Simulation summary

Task: estimate the DFT (r2SCAN) result for PdAu6In (P-6m2).
Answer: minimum Au–Au interatomic distance 2.87 Å, Au–In nearest-neighbor distance 2.90 Å and Pd–Au nearest-neighbor distance 2.90 Å

Q: What does hybrid DFT (HSE06) give for B in an interstitial position in O-Y glass (40 at.% Y, balance O) (remark: this method missed its lab check; a learned potential made the glass; only 3 of 6 sites gave a value)?
A: The standard deviation of the site distribution of vertical levels for the +2 to +3 transition, referenced to the valence band top is 0.57 eV.

Q: What does DFT (r2SCAN) give for orthorhombic Sc₃Zn₈ (Immm)?
A: The unscreened plasma frequency is 4.88 eV, the RMS Fermi velocity is 5.66 ×10⁵ m/s, the resistivity–mean free path product (ρλ) is 12.7 ×10⁻¹⁶ Ω m², the smallest principal plasma frequency is 3.42 eV, the highest plasma frequency ω_p in any direction is 6.36 eV and the ρ_0λ along the best axis is 8.31 ×10⁻¹⁶ Ω m².

Task: estimate the r2SCAN+rVV10 with HSE06 band edges result for tetragonal CdSnP₂(110) with a cubic CuI(110) overlayer.
Answer: valence-band offset (CuI minus CdSnP₂) 0.0480 eV and conduction-band offset (CuI minus CdSnP₂) 1.40 eV

Q: What does r2SCAN+rVV10 give for a (11-1) slab of monoclinic TlBrF (Pm)?
A: The surface energy per unit area is 0.26 J/m^2.

Q: What does hybrid DFT (HSE06) give for hexagonal Sn₂TaNbS₄ (P-6m2)?
A: The bandgap calculated with spin–orbit coupling (SOC) is 0.00 eV.

Q: What does DFT (r2SCAN) give for amorphous Si0.66Ca0.34OxNy (N/(N+O) = 0.52) (remark: a learned potential made the glass)?
A: The static dielectric constant ε_0 is 9.967.

Task: estimate the DFT (r2SCAN) result for tetragonal NbGa₂ (I4₁/amd).
Answer: unscreened Drude plasma energy 2.54 eV, smallest eigenvalue of the unscreened plasma frequency tensor 1.84 eV, lowest plasmon excitation energy 17.45 eV, plasmonic figure of merit −ε′/ε″ at 633 nm 0.02, percentage of solar radiation absorbed by an opaque slab 45 % and T_lum (film thickness 10 nm) 25 %

Q: What does DFT (r2SCAN) give for orthorhombic Pd₂IrTe₂ (Ibam)?
A: The Ir–Te nearest-neighbor distance is 2.60 Å and the Pd–Te nearest-neighbor distance is 2.62 Å.

Q: What does r2SCAN+rVV10 give for monoclinic CaSn₅Br₁₂ (C2/m)?
A: The principal component of the electric field gradient at the calcium site is 0.61 ×10²¹ V/m², the asymmetry parameter η of the Ca EFG tensor is 0.01, the unsigned quadrupole coupling constant (QCC) of Ca is 0.599 MHz and the highest-frequency Ca NQR line is 0.128 MHz.

Task: estimate the DFT (r2SCAN) result for orthorhombic SrYO(BO₃) (Pnma) (for T = 300 K).
Answer: median free path of the heat carriers 19 nm, median heat-carrier speed 2.6 km/s and τ_median of heat-conducting phonons 6.2 ps

Q: What does DFT (r2SCAN) give for HP-LaPdSn?
A: The volumetric mass density is 8.38 g/cm^3, the E_compound − E_competing phases is -45 meV/atom, the cohesive energy is 4.75 eV per atom and the electronic density of states at the Fermi level N(E_F) is 0.24 per eV per atom.

Q: What does DFT (r2SCAN) give for hexagonal Y₂CBi (P6₃/mmc)?
A: The electron occupation of the 4d subshell per yttrium atom is 1.9, the electron occupation of the 2p subshell per carbon atom is 3.4, the mean energy of the filled carbon 2p states measured from the Fermi level is -1.87 eV, the electron occupation of the 6s subshell per bismuth atom is 1.7, the mean energy of the filled bismuth 6s states measured from the Fermi level is -11.05 eV and the electron occupation of the 6p subshell per bismuth atom is 3.5.

Task: estimate the SCAN+rVV10 result for trigonal NaLiZnSe₂ (P3m1).
Answer: volume per atom 20.4 Å3/atom

Q: What does DFT (r2SCAN) give for the (010) surface of ScPtZn2 (Pmmn) (ending in half a plane of ScPt over Zn)?
A: The isotropic part of the surface stress tensor (positive for tension) is 1.2 N/m.

Task: estimate the DFT (r2SCAN) result for 119Sn Mössbauer spectroscopy of cubic LaAg₂Sn (Fm-3m).
Answer: Sn IS vs. CaSnO₃ or SnO₂ 1.88 mm/s and QS(Sn) 0.00 mm/s

Q: What does r2SCAN+rVV10 give for orthorhombic TiSi(001)/zircon-type YVO₄(100) (remark: this method failed a lab check: work of separation)?
A: The interfacial work of separation is 1.48 J/m^2.

Q: What does r2SCAN+rVV10 give for monoclinic Ba₂Pd₆BiSb (C2/m)?
A: The ρλ product along the least favorable axis is 32.4 ×10⁻¹⁶ Ω m².

Q: What does DFT (r2SCAN) give for cubic dilithium sulfide?
A: The electron Fröhlich coupling constant is 1.34, the electron polaron binding energy E_p is 79 meV, the polaron effective mass m*_p (electron) is 0.51 mₑ, the hole Fröhlich parameter α_h is 2.38, the binding energy of the hole polaron is 143 meV and the hole-polaron mass m_pol is 2.1 mₑ.

Task: estimate the hybrid DFT (HSE06) result for orthorhombic K₂PrBr₅ (Pnma) (remark: 4f levels left out).
Answer: calculated smallest direct gap 5.13 eV

Q: What does DFT (r2SCAN) give for monoclinic Na₃Cr₂PaS₆ (C2/m)?
A: The Cr-site μ_spin magnitude (incl. SOC) is 3.36 μ_B, the Pa-site μ_spin magnitude (incl. SOC) is 0.52 μ_B and the net spin moment with SOC is 7.94 μB per formula unit.

Task: estimate the DD-RSH-CAM result for Pt substituting for Ga in beta-gallium sesquioxide (atomic position 4i: 0.34, 0, 0.19) (remark: further charges may be stable).
Answer: zero-phonon line energy E_ZPL for capture of a hole by the defect with charge 0 4.28 eV, reorganization energy for hole capture by the q = 0 defect 1.66 eV, average phonon energy for hole capture in charge state 0 59 meV, lower bound on the HR factor for hole capture at charge 0 28.0, classical barrier for nonradiative hole capture in charge state 0 1.03 eV and PL band maximum ħω_max for radiative capture of a VBM hole in charge state 0 2.62 eV

Q: What does DFT-PBEsol give for trigonal Y₂Pt₃NiAl₂ (P3m1)?
A: The elastic constant C33 is 172.4 GPa, the elastic constant C44 is 53.29 GPa, the Poisson's ratio (Hill) is 0.327, the speed of sound (longitudinal, polycrystalline) is 4.375 km/s, the shear sound speed (polycrystalline) is 2.220 km/s and the elastic Debye temperature θ_D is 284.0 K.

Task: estimate the hybrid DFT (HSE06) result for a (010) slab of orthorhombic NiFeO(PO₄) (Pnma) (terminated by half a layer of Ni over O, from the bulk band edges).
Answer: surface electron affinity 4.13 eV